First-principles data

Within MS2, tetragonal BaSrCa2As2O in I4mm, No. 107 is found to have a unit-cell volume of 359.4 Å³ and a number of atoms in the cell of 14.

CaMgS2 in P4/mmm was studied in PET-MAD-S 1.6 (machine-learned potential), where its unit-cell volume equals 82.37 Å³ and its number of atoms in the cell equals 4.

trigonal SnGe7Pb4 in P3m1, No. 156 was studied in r2SCAN, where its unit-cell volume equals 356.8 Å³ and its number of formula units Z equals 1.

LuFeNO in P4/mmm was studied in HSE06, where its unit-cell volume equals 48.41 Å³ and its number of atoms in the cell equals 4.

orthorhombic LaGaO3 in Imma, No. 74 was studied in PBEsol, where its unit-cell volume (Z = 4) equals 233.8 Å³.

tetragonal Cu2ClF in P4/mmm, No. 123 was studied in r2SCAN+rVV10, where its unit-cell volume (Z = 1) equals 54.32 Å³.

trigonal IrTe2 in P-3m1, No. 164 was studied in r2SCAN, where its unit-cell volume (3 atoms) equals 75.21 Å³.

monoclinic PbSnSeTe in P2/m, No. 10 was studied in SOGGA, where its unit-cell volume (8 atoms) equals 235.6 Å³.

Within r2SCAN+rVV10, monoclinic CdC5ONH5Cl2 in C2/c, No. 15 is found to have a unit-cell volume of 750.0 Å³, a number of atoms in the cell of 60 and a volume per atom of 12.50 Å³.

ZnCdSi2Bi4 in I-4 was studied in PBEsol, where its unit-cell volume equals 505.3 Å³ and its number of formula units Z equals 2.

Within HISS+SOC, tetragonal Ta2Ni in P4/nmm, No. 129 is found to have a unit-cell volume (Z = 2) of 93.37 Å³ and a volume per atom of 15.56 Å³.

monoclinic KMo(AsO4)2 in C2/m, No. 12 was studied in r2SCAN+U, where its unit-cell volume (24 atoms) equals 366.7 Å³.

Within PBEsol, orthorhombic Pt2InAs in Pmn21, No. 31 is found to have a unit-cell volume of 141.6 Å³, a number of formula units Z of 2 and a volume per atom of 17.70 Å³.

Within r2SCAN, orthorhombic YBe2Al2 in Imma, No. 74 is found to have a unit-cell volume of 313.2 Å³ and a number of atoms in the cell of 20.

Within r2SCAN+U, 2H delafossite CuCrO2 is found to have a unit-cell volume of 87.20 Å³, a number of atoms in the cell of 8 and a volume per atom of 10.90 Å³.

Within PBEsol, tetragonal Ni2TlSe2 in I4/mmm, No. 139 is found to have a unit-cell volume (Z = 2) of 190.1 Å³.

Within MACE-MPA-0 (machine-learned potential), HfZrGe2O8 in Pm is found to have a unit-cell volume of 140.0 Å³ and a number of formula units Z of 1.

Within SevenNet-0 (machine-learned potential), Au2O3 in Fdd2 is found to have a unit-cell volume of 568.1 Å³ and a number of formula units Z of 8.

ZrTiGe in P4/nmm was studied in PBEsol, where its unit-cell volume equals 105.8 Å³ and its number of atoms in the cell equals 6.

Within r2SCAN, ScZrTa2Fe8 in P3m1 is found to have a unit-cell volume (Z = 1) of 169.3 Å³ and a volume per atom of 14.11 Å³.

rhombohedral Y3Fe2CoNi6 in R-3m, No. 166 was studied in r2SCAN, where its unit-cell volume (hexagonal axes) equals 524.5 Å³, its number of formula units Z equals 3 and its volume per atom equals 14.57 Å³.

tetragonal RbLiPa2S5 in I4/mcm, No. 140 was studied in r2SCAN, where its unit-cell volume equals 830.5 Å³ and its number of formula units Z equals 4.

Within r2SCAN, Na2LaYSe4 in P2/m is found to have a unit-cell volume (8 atoms) of 216.0 Å³.

monoclinic Dy6ZnTiO12 in Cm, No. 8 was studied in r2SCAN, where its unit-cell volume (Z = 2) equals 532.0 Å³.